{"compound": "IrCuAl2", "space_group": "Cmme, No. 67", "method": "HSEsol+SOC", "unit cell volume [Å³]": 208.9, "number of atoms in the cell": 16}
{"compound": "CuBe6", "space_group": "R-3, No. 148", "method": "r²SCAN", "unit cell volume (hexagonal axes) [Å³]": 177.0, "number of atoms in the cell": 21}
{"compound": "Rb2Hg3Sn2S8", "space_group": "P-1, No. 2", "method": "PET-MAD-S 1.6 (machine-learned potential)", "unit cell volume [Å³]": 441.9, "number of atoms in the cell": 15, "volume per atom [Å³]": 29.46}
{"compound": "Ra2MgH2S2", "space_group": "Pnma, No. 62", "method": "HSE06", "unit cell volume [Å³]": 695.5, "number of formula units Z": 4}
{"compound": "MnCo2Ni9", "space_group": "P4/mmm, No. 123", "method": "r²SCAN", "unit cell volume (12 atoms) [Å³]": 129.7}
{"compound": "alpha-quartz SiO2", "space_group": "P3221", "method": "PBEsol", "unit cell volume [Å³]": 115.5, "number of formula units Z": 3, "volume per atom [Å³]": 12.83}
{"compound": "LiLa2AgO2S2", "space_group": "P-4m2, No. 115", "method": "vdW-DF-C09", "unit cell volume (8 atoms) [Å³]": 141.6, "volume per atom [Å³]": 17.70}
{"compound": "orthorhombic GeS", "space_group": "Pnma, No. 62", "method": "LDA", "unit cell volume (8 atoms) [Å³]": 151.7}
{"compound": "Ti5Mn4", "space_group": "P-31m, No. 162", "method": "r²SCAN", "unit cell volume [Å³]": 270.5, "number of formula units Z": 2, "volume per atom [Å³]": 15.03}
{"compound": "Cs2TaOF5", "space_group": "I4mm, No. 107", "method": "MACE-MPA-0 (machine-learned potential)", "unit cell volume (18 atoms) [Å³]": 421.1}
{"compound": "HfMnGa", "space_group": "P63/mmc, No. 194", "method": "r²SCAN", "unit cell volume [Å³]": 101.0, "number of atoms in the cell": 6, "volume per atom [Å³]": 16.84}
{"compound": "HfNb2N3", "space_group": "P-3m1, No. 164", "method": "PET-OMAD-S (machine-learned potential)", "unit cell volume (Z = 1) [Å³]": 64.53, "volume per atom [Å³]": 10.76}
{"compound": "B2 PdAl", "space_group": "Pm-3m, No. 221", "method": "SCAN", "unit cell volume (2 atoms) [Å³]": 27.85, "volume per atom [Å³]": 13.92}
{"compound": "Ti3TeSe", "space_group": "Cmcm, No. 63", "method": "rev-vdW-DF2", "unit cell volume [Å³]": 409.5, "number of atoms in the cell": 20}
{"compound": "WMoSe4", "space_group": "P-6m2, No. 187", "method": "rev-vdW-DF2", "unit cell volume [Å³]": 123.4, "number of formula units Z": 1}
{"compound": "RbIn3Br4", "space_group": "Cmmm", "method": "r2SCAN+rVV10", "unit cell volume (Z = 2) [Å³]": 583.2}